Simulation summary

* ZrTiN2 (P4/mmm): PET-OMAD-S (machine-learned potential) unit cell volume (4 atoms) 42.61 Å³
* Hf₂V₂CN₃ (Cmmm): optPBE-vdW volume of the unit cell 171.3 Å³, number of atoms in the cell 16
* double perovskite lanthanum magnesium titanate: revTPSS cell volume V (20 atoms) 244.2 Å³, volume per atom 12.21 Å³
* CaMg₂SbAs (P3m1): LDA volume of the unit cell (Z = 1) 121.9 Å³
* TiNi5Al2 (I4/mmm): r²SCAN volume of the unit cell (Z = 2) 185.6 Å³
* W7Al (P4/mmm): r²SCAN volume of the unit cell (Z = 1) 126.0 Å³
* ytterbium hexaboride (Pm3̄m): r²SCAN+D4 volume of the unit cell 68.81 Å³, number of formula units Z 1, volume per atom 9.830 Å³
* Ac₂GaN₂ (Cmcm): r²SCAN conventional cell volume (20 atoms) 409.2 Å³, volume per atom 20.46 Å³